Computed values

| formula | symmetry | theory | result |
|---|---|---|---|
| NbRhZn2 | F-43m, #216 | r2SCAN meta-GGA | ε2^inter(0.5 eV) 0.16; ε2^inter(0.75 eV) 8.4; ε2^inter(1 eV) 20; ε2^inter(1.25 eV) 20; ε2^inter(1.5 eV) 26; ε2^inter(2 eV) 53 |
| In2SnSe4 | C2/m, #12 | r2SCAN+rVV10 | ε2^inter(3 eV) 11; ε2^inter(5 eV) 8.3 |
| Mo4Rh3Pt2 | C2/m | r2SCAN meta-GGA | ε2^inter(3 eV) 28; ε2^inter(5 eV) 8.8 |
| LaPd3Si | Imma, #74 | r2SCAN meta-GGA | ε2^inter(0.5 eV) 56; ε2^inter(0.75 eV) 43; ε2^inter(1 eV) 33; ε2^inter(1.25 eV) 26; ε2^inter(1.5 eV) 22; ε2^inter(2 eV) 19 |
| Sr2NiAg | Amm2, #38 | r2SCAN meta-GGA | ε2^inter(3 eV) 7.2; ε2^inter(5 eV) 1.5 |
| TmWC2 | Pnma, #62 | r2SCAN meta-GGA | ε2^inter(0.5 eV) 52; ε2^inter(0.75 eV) 37; ε2^inter(1 eV) 23; ε2^inter(1.25 eV) 14; ε2^inter(1.5 eV) 11; ε2^inter(2 eV) 19 |
| BaRhIrGe2 | I-4m2, #119 | r2SCAN meta-GGA | ε2^inter(0.5 eV) 23; ε2^inter(0.75 eV) 21; ε2^inter(1 eV) 19; ε2^inter(1.25 eV) 18; ε2^inter(1.5 eV) 21; ε2^inter(2 eV) 13 |
| ScRh2Al | Fm-3m | r2SCAN meta-GGA | ε2^inter(3 eV) 12; ε2^inter(5 eV) 15 |
| LaNiPt2Al4 | R-3m, #166 | r2SCAN meta-GGA | ε2^inter(3 eV) 9.9; ε2^inter(5 eV) 7.9 |
| NpSi3 | Pm-3m | r2SCAN meta-GGA | ε2^inter(3 eV) 20; ε2^inter(5 eV) 13 |
| La2NiPd3Ga2 | P3m1 | r2SCAN meta-GGA | ε2^inter(0.5 eV) 80; ε2^inter(0.75 eV) 38; ε2^inter(1 eV) 21; ε2^inter(1.25 eV) 13; ε2^inter(1.5 eV) 12; ε2^inter(2 eV) 12 |
| LaNiPtGa2 | P4/nmm, #129 | r2SCAN meta-GGA | ε2^inter(3 eV) 9.2; ε2^inter(5 eV) 6.8 |
| YbRu2Si2 | I4/mmm | r2SCAN meta-GGA | ε2^inter(0.5 eV) 66; ε2^inter(0.75 eV) 42; ε2^inter(1 eV) 27; ε2^inter(1.25 eV) 19; ε2^inter(1.5 eV) 14; ε2^inter(2 eV) 14 |
| BaLa2ScO5 | Immm, #71 | r2SCAN meta-GGA | ε2^inter(3 eV) 1.0; ε2^inter(5 eV) 1.9 |
| Nb2Pd9Cu | P4/mmm | r2SCAN meta-GGA | ε2^inter(0.5 eV) 19; ε2^inter(0.75 eV) 32; ε2^inter(1 eV) 43; ε2^inter(1.25 eV) 42; ε2^inter(1.5 eV) 52; ε2^inter(2 eV) 42 |
| tetragonal Mn2B | I4/mcm, #140 | r2SCAN meta-GGA | ε2^inter(3 eV) 17; ε2^inter(5 eV) 13 |